Simulation summary

Within rigid-ion Morse (force field), tetragonal ordered Zr0.5Ti0.5O2 (space group P-421m) is found to have a unit cell volume (12 atoms) of 139.4 Å³ and a volume per atom of 11.62 Å³.